Computed values

Mn2GaAlSi2 (P4mm, tetragonal)
functional: HSEsol
magnetization M: 0.0 Bohr magnetons per atom

Au5Zn2In (Cmmm, orthorhombic)
functional: DFT-r2SCAN
real part of the dielectric constant at a wavelength of 633 nm: -19
imaginary part of the relative permittivity at 633 nm: 18

Nd3B2N4 (Immm)
functional: DFT-r2SCAN
reflectivity at 450 nm: 24 %
reflectivity at 550 nm: 21 %
reflectivity at 633 nm: 22 %
reflectivity at 650 nm: 21 %

AuGaTe2 (I-42d)
functional: PET-OMat-S (machine-learned potential)
elastic stiffness c44: 26.16 GPa
ν (Hill average): 0.302
longitudinal wave speed cL in a polycrystal: 3.163 km s⁻¹
transverse sound velocity vt of the polycrystalline aggregate: 1.684 km s⁻¹
Debye temperature from elastic constants: 177.9 K

Ga2B3N4As (Imm2, orthorhombic)
functional: r²SCAN+D3(BJ)
ρ: 4.899 g/cc
average nearest-neighbour interatomic distance: 1.697 Å
unit-cell parameter a: 2.650 Å
cell parameter along the b axis: 2.815 Å
c: 27.52 Å
average distance from the Ga site to its first coordination shell: 1.918 Å

double perovskite La2ZnPtO6, evaluated at temperature T = 300 K
functional: DFT-r2SCAN
force from third-order IFCs as % of that from second-order IFCs at classical thermal displacements: 17
four-phonon share of heat-carrying phonon scattering in per cent: 6
percentage contribution of tunneling to thermal conductivity: 10

RbCaMnCl6 (C2, monoclinic)
functional: r²SCAN+U+rVV10
Mn magnetic moment: 3.78 Bohr magnetons

Ni2Al5 (P63/mmc, hexagonal)
functional: DFT-r2SCAN
CIE L*: 83
a* (CIELAB colour): -3
CIELAB b*: 1
C* value in CIELAB color space: 3

CoAl2S4 (Fd-3m)
functional: DFT-r2SCAN
CBM effective mass: 1.50 m_e

RbYbFeSe3 (Cmcm)
functional: r²SCAN+rVV10
principal component of the electric field gradient at the rubidium site: 1.75 ×10²¹ V/m²
EFG asymmetry parameter η at the Rb site: 0.72
magnitude of e²qQ/h at the Rb site: 5.65 MHz
maximum rubidium nuclear quadrupole resonance (NQR) frequency: 3.06 MHz
principal component of the electric field gradient at the iron site: -6.79 ×10²¹ V/m²
EFG asymmetry parameter η at the Fe site: 0.44

BaNiTeO6 (P312, trigonal), evaluated at temperature T = 300 K
functional: r²SCAN+U
median heat-carrier speed in the least thermally conductive direction: 2.1 km s⁻¹
median heat-carrier lifetime in the least thermally conductive direction: 17 ps

Na2CuRhCl6 (R3, rhombohedral)
functional: DFT-r2SCAN
computed band gap Eg: 1.4 eV